Q: What does r²SCAN+rVV10 give for the 119Sn Mössbauer parameters of monoclinic SnN$_2$Se$_2$ in C2/m, #12?
A: The tin isomer shift referenced to SnO$_2$ or CaSnO$_3$ is 1.32 mm/s, the QS(Sn) is 0.02 mm/s, the EFG tensor eigenvalue V$_{zz}$ for Sn is -0.26 ×10²¹ V/m² and the η$_Q$(Sn) is 0.11.

Task: estimate the r²SCAN and r²SCAN+rVV10 result for monoclinic InSeS in P2$_1$/c, #14.
Answer: electronic contribution to the dielectric constant 7.30, ionic contribution to the dielectric constant 4.78, RI 2.70, linear birefringence 0.140, sub-bandgap reflectance 0.211 and clamped-ion polarisability 12.5 Å³ per formula unit

Q: What does SCAN+rVV10 give for triclinic PN$_2$Cl$_5$ in P1, #1?
A: The atomic volume is 25 Å³ per atom.

Task: estimate the HSE result for CoSi$_2$/Si(001) contact with the sevenfold interface structure and S dopant atoms on interfacial Si sites (1.69×10¹⁴ per cm²) (remark: another sort of site lies lower; the contact is strongly strained; a lone dopant may differ; an idealized interface; the same calculation in r2SCAN failed its lab check).
Answer: dopant segregation energy (interface minus Si bulk) -1.35 eV, E$_{seg}$ (relative to bulk CoSi$_2$) -0.49 eV and impurity energy in bulk CoSi$_2$ relative to bulk silicon -0.87 eV

Task: estimate the r²SCAN+rVV10 shifted to the HSE06 gap result for monoclinic Cs$_2$Au$_2$PaTe$_4$ in C2/m, #12.
Answer: refractive index in the long-wavelength limit 2.64, electronic contribution to the dielectric constant 6.98, refractive index at 589 nm 3.23, long-wavelength Δn 0.469 and E$_{onset}$ (direct absorption, α = 1/μm) 1.70 eV

Q: What does r²SCAN give for Cu12Au3Ga in P4/mmm?
A: The product of resistivity and electron mean free path along the least favourable axis is 9.14 ×10⁻¹⁶ Ω m².

Task: estimate the r²SCAN result for tetragonal PtGaTaO$_6$ in P4$_2$nm, #102 (at 300 K).
Answer: frequency ω at which the normalized cumulative κ$_L$ reaches 50% 67 cm-1 and frequency ω at which the normalized cumulative κ$_L$ reaches 90% 173 cm-1

Task: estimate the r²SCAN result for orthorhombic Tb$_2$Co$_2$Al in Immm, #71.
Answer: avg. Bader vol. (Tb) 17.9 Å3, avg. Bader vol. (Co) 20.7 Å3 and avg. Bader vol. (Al) 16.6 Å3

Q: What does r²SCAN give for hexagonal Mn$_2$BiTe in P$\bar{6}$m2, #187?
A: The Te 5s orbital occupancy per atom is 1.9, the Te 5s-band center vs. E$_F$ (occupied states) is -11.87 eV, the Te 5p orbital occupancy per atom is 4.9 and the Te 5p-band center vs. E$_F$ (occupied states) is -3.50 eV.

Task: estimate the r²SCAN result for a film of Zr$_5$Si$_3$ on GaAs(001).
Answer: interfacial energy per unit area (γ$_{int}$) 0.23 J m-2

Task: estimate the r²SCAN result for MgScAlSiN4 in Pc.
Answer: magnetic moment 0.0 Bohr magnetons per atom

Q: What does r²SCAN+rVV10 give for CdF4 in C2/m?
A: The intralayer electron effective mass is 3.1 m_0, the electron effective mass m$_n$* (density of states) is 5.2 m_0, the effective conduction band density of states (300 K) is 3e+20 cm⁻³, the energy separation to the next conduction band is 1.75 eV, the hole mass is 5.0 m_0 and the intralayer hole effective mass is 3.5 m_0.

Q: What does r²SCAN+U+rVV10 give for monoclinic SrCo$_2$Br$_6$ in C2/c, #15?
A: The magnetic moment is 0.0 Bohr magnetons per atom.

Q: What does r²SCAN+rVV10 give for monoclinic Ba$_2$SrZn$_2$P$_4$ in C2/m, #12?
A: The absolute value of the nuclear quadrupole coupling constant of strontium is 32.4 MHz, the highest nuclear quadrupole resonance frequency of strontium is 5.09 MHz, the EFG tensor eigenvalue V$_{zz}$ for Zn is -2.53 ×10²¹ V/m², the η$_Q$(Zn) is 0.35, the absolute value of the nuclear quadrupole coupling constant of zinc is 7.46 MHz and the highest nuclear quadrupole resonance frequency of zinc is 2.19 MHz.

Task: estimate the r²SCAN result for MgIn3 in Pm-3m.
Answer: lowest zone-centre optic mode frequency (negative when imaginary) 61.36 cm-1

Task: estimate the r²SCAN+rVV10 result for Pm$\bar{3}$m CsPbCl$_3$(100) covered by Pnma SrSnO$_3$(010).
Answer: separation work 1.17 J m-2, shortest distance across the interface 2.46 Å and interface dipole Δ -0.30 eV

Q: What does r²SCAN+rVV10 give for C$_{0.72}$H$_{0.28}$ glass (1.732 g/cm3) (remark: a learned potential made the glass)?
A: The Young's modulus E is 108.863 GPa, the mean coordination number is 3.154, the average bond length is 1.437 Å, the energy of formation is 0.278 eV atom⁻¹ and the pressure is 1.275 GPa.

Task: estimate the r²SCAN result for hexagonal Ni$_3$Si in P6$_3$/mmc, #194.
Answer: stiffness coefficient c$_{11}$ 378 GPa, stiffness coefficient c$_{12}$ 172 GPa, stiffness coefficient c$_{13}$ 159 GPa, stiffness coefficient c$_{33}$ 422 GPa and stiffness coefficient c$_{44}$ 47.6 GPa

Task: estimate the DD-RSH-CAM result for substitutional C on the O site in theta-Al$_2$O$_3$ (site 4i at 0.5 0 0.76) (remark: further charges may be stable).
Answer: (0/1−) defect level above the top of the valence band 5.39 eV, (0/1−) defect level below the bottom of the conduction band 3.30 eV, (1−/2−) defect level above the top of the valence band 7.47 eV and (1−/2−) defect level below the bottom of the conduction band 1.23 eV

Q: What does r²SCAN give for Mn6FeCo5 in Immm (remark: metallic, and in good metals electrons carry most of the heat)?
A: The bulk-to-shear modulus ratio is 1.63, the speed of sound (longitudinal) is 6.26 km/s, the transverse sound velocity is 3.64 km/s, the average elastic wave velocity v$_m$ is 4.03 km/s, the T$_{Debye}$ is 527 K and the κ$_{ph}$,min is 1.4 W/(m K).

Task: estimate the r²SCAN, against HSE06's band edges result for Li on Zn's site in ZnIn2GeN4 in I-42m.
Answer: acceptor ionization energy ΔE$_A$ from the valence band edge 0.33 eV and energy separation between the deepest defect level and the nearest band edge 0.33 eV

Task: estimate the r²SCAN result for monoclinic NH$_4$La(SO$_4$)$_2$ in P2$_1$/m, #11.
Answer: convex hull distance ΔE$_{hull}$ 0.0 meV per atom, cohesive energy 4.59 eV atom⁻¹ and volumetric mass density 3.26 g/cc

Q: What does r²SCAN give for tetragonal Li$_2$RaGeSe$_4$ in I$\bar{4}$2m, #121 (-0.8% biaxial strain in the (001) plane)?
A: The lowest zone-centre optic mode frequency (negative when imaginary) is 55.25 cm-1.

Task: estimate the r²SCAN+rVV10 result for Aea2 Si$_2$CN$_4$(100) covered by P$\bar{6}$2m Pt$_2$Ge(10$\bar{1}$0).
Answer: shortest distance across the interface 1.99 Å and interface dipole Δ -0.82 eV

Task: estimate the r²SCAN result for trigonal PNS in P3$_2$, #145.
Answer: static dielectric constant 10

Task: estimate the r²SCAN result for Mn2CuAl3 in P4/mmm.
Answer: ΔH$_f$ -0.3 eV atom⁻¹

Q: What does r²SCAN give for tulameenite (FePt$_2$Cu)?
A: The partial DOS of Fe 3d states at E$_F$ per eV and Fe atom is 0.86, the partial DOS of Pt 5d states at E$_F$ per eV and Pt atom is 0.30 and the partial DOS of Cu 3d states at E$_F$ per eV and Cu atom is 0.18.

Q: What does r²SCAN give for trigonal KPaNb$_2$O$_8$ in P$\bar{3}$m1, #164?
A: The EFG tensor eigenvalue V$_{zz}$ for K is -1.84 ×10²¹ V/m², the η$_Q$(K) is 0.00, the absolute value of the nuclear quadrupole coupling constant of potassium is 2.69 MHz, the highest nuclear quadrupole resonance frequency of potassium is 1.34 MHz, the EFG tensor eigenvalue V$_{zz}$ for Pa is -30.0 ×10²¹ V/m² and the η$_Q$(Pa) is 0.00.

Q: What does r²SCAN+rVV10 give for Immm Na$_2$PtO$_2$(010) covered by P$\bar{4}$m2 HgCdTe$_2$(001) [zincblende (100)]?
A: The separation work is 0.516 J m-2, the shortest distance across the interface is 2.49 Å and the interface dipole Δ is 0.670 eV.

Task: estimate the r²SCAN+rVV10 shifted to the HSE06 gap result for monoclinic ordered SiTe$_{0.5}$Se$_{1.5}$ in Cm, #8.
Answer: calculated absorption edge offset above E$_g$ 0.68 eV, E$_{onset}$ (direct absorption, α = 10/μm) 3.46 eV, absorption coefficient at 589 nm from direct transitions 0.00 per μm and ideal solar cell efficiency for a 0.5 μm thick absorber with direct absorption only 6.9 %

Q: What does evGW0 give for tetragonal ordered Mg$_{0.75}$Cd$_{0.125}$Zn$_{0.125}$O in P4/mmm, #123?
A: The calculated band gap is 4.1 eV.

Task: estimate the r²SCAN+rVV10 result for stibioclaudetite (SbAsO$_3$).
Answer: volumetric mass density 5.12 g/cc, energy above the convex hull of competing phases -15 meV per atom and cohesive energy 4.27 eV atom⁻¹